formula, space group, functional, remark, result
MgAl2TeSe3, P1, r2SCAN and r2SCAN+rVV10, signs depend on the cell's orientation, lattice contribution to the linear electro-optic coefficient r41 -0.14 pm/V; lattice contribution to the linear electro-optic coefficient r52 -0.08 pm/V; lattice contribution to the linear electro-optic coefficient r63 0.15 pm/V; lattice contribution to the linear electro-optic coefficient r11 -0.27 pm/V; lattice contribution to the linear electro-optic coefficient r53 -0.17 pm/V; lattice contribution to the linear electro-optic coefficient r23 -0.04 pm/V
MgHgS2, P-4m2, r²SCAN, signs depend on the cell's orientation, lattice contribution to the linear electro-optic coefficient r51 6.14 pm/V; lattice contribution to the linear electro-optic coefficient r13 2.16 pm/V
Zn₃WN₄, I-42m, r²SCAN, signs depend on the cell's orientation, lattice contribution to the linear electro-optic coefficient r41 0.70 pm/V; lattice contribution to the linear electro-optic coefficient r63 0.52 pm/V
TeOF₂, P2₁, r2SCAN and r2SCAN+rVV10, signs depend on the cell's orientation, lattice contribution to the linear electro-optic coefficient r32 10.4 pm/V; lattice contribution to the linear electro-optic coefficient r12 5.92 pm/V; lattice contribution to the linear electro-optic coefficient r52 -3.44 pm/V; lattice contribution to the linear electro-optic coefficient r43 1.71 pm/V; lattice contribution to the linear electro-optic coefficient r22 1.22 pm/V; lattice contribution to the linear electro-optic coefficient r63 -0.66 pm/V
Li₂SeO₄·H₂O, P2₁, r²SCAN, signs depend on the cell's orientation, lattice contribution to the linear electro-optic coefficient r22 -1.44 pm/V; lattice contribution to the linear electro-optic coefficient r32 -0.49 pm/V; lattice contribution to the linear electro-optic coefficient r52 -0.81 pm/V; lattice contribution to the linear electro-optic coefficient r12 0.52 pm/V; lattice contribution to the linear electro-optic coefficient r41 -0.35 pm/V; lattice contribution to the linear electro-optic coefficient r43 0.19 pm/V
RbBe2B2O4(BO3), Pmn21, r²SCAN, signs depend on the cell's orientation, lattice contribution to the linear electro-optic coefficient r33 -0.16 pm/V; lattice contribution to the linear electro-optic coefficient r23 0.35 pm/V; lattice contribution to the linear electro-optic coefficient r42 0.07 pm/V; lattice contribution to the linear electro-optic coefficient r51 -0.26 pm/V; lattice contribution to the linear electro-optic coefficient r13 -0.09 pm/V
Sr₃Sc₄O₉, R3, r²SCAN, signs depend on the cell's orientation, lattice contribution to the linear electro-optic coefficient r33 -4.96 pm/V; lattice contribution to the linear electro-optic coefficient r11 0.66 pm/V; lattice contribution to the linear electro-optic coefficient r13 -0.77 pm/V; lattice contribution to the linear electro-optic coefficient r22 0.32 pm/V; lattice contribution to the linear electro-optic coefficient r41 -0.23 pm/V; lattice contribution to the linear electro-optic coefficient r51 0.05 pm/V
Ti₂FePtSb₂, I-42d, r²SCAN, signs depend on the cell's orientation, lattice contribution to the linear electro-optic coefficient r63 1.56 pm/V; lattice contribution to the linear electro-optic coefficient r41 0.95 pm/V
wurtzite-stannite Cu₂ZnGeS₄, -, r²SCAN, signs depend on the cell's orientation, lattice contribution to the linear electro-optic coefficient r33 -0.70 pm/V; lattice contribution to the linear electro-optic coefficient r23 0.92 pm/V; lattice contribution to the linear electro-optic coefficient r42 0.31 pm/V; lattice contribution to the linear electro-optic coefficient r51 0.50 pm/V; lattice contribution to the linear electro-optic coefficient r13 0.18 pm/V
Rb3Ta(O2)4, I-42m, r²SCAN, signs depend on the cell's orientation, lattice contribution to the linear electro-optic coefficient r63 1.34 pm/V; lattice contribution to the linear electro-optic coefficient r41 -0.12 pm/V
Ga2Te2Se, Cc, r2SCAN and r2SCAN+rVV10, signs depend on the cell's orientation, lattice contribution to the linear electro-optic coefficient r33 0.92 pm/V; lattice contribution to the linear electro-optic coefficient r11 1.60 pm/V; lattice contribution to the linear electro-optic coefficient r13 -1.65 pm/V; lattice contribution to the linear electro-optic coefficient r51 -0.53 pm/V; lattice contribution to the linear electro-optic coefficient r53 0.51 pm/V; lattice contribution to the linear electro-optic coefficient r31 0.11 pm/V
Y₂AgAuO₄, P-6m2, r²SCAN, signs depend on the cell's orientation, lattice contribution to the linear electro-optic coefficient r22 -0.10 pm/V
YSiF₇, P2₁, r²SCAN, signs depend on the cell's orientation, lattice contribution to the linear electro-optic coefficient r12 -0.69 pm/V; lattice contribution to the linear electro-optic coefficient r32 -0.46 pm/V; lattice contribution to the linear electro-optic coefficient r52 -0.35 pm/V; lattice contribution to the linear electro-optic coefficient r61 -0.33 pm/V; lattice contribution to the linear electro-optic coefficient r43 -0.27 pm/V; lattice contribution to the linear electro-optic coefficient r63 -0.10 pm/V